Simulation summary

rhombohedral NaSr3BiO6 in R-3c was studied in r2SCAN meta-GGA, where its unit cell volume (hexagonal axes) equals 1008 Å³ and its number of formula units Z equals 6.